Computed values

We ran r2SCAN meta-GGA on triclinic Au5Si2Bi2 (P-1, #2) and found that its gold 5d density of states at the Fermi energy per eV per gold atom is 0.079, its silicon 3p density of states at the Fermi energy per eV per silicon atom is 0.40, its bismuth 6s density of states at the Fermi energy per eV per bismuth atom is 0.019 and its bismuth 6p density of states at the Fermi energy per eV per bismuth atom is 0.42.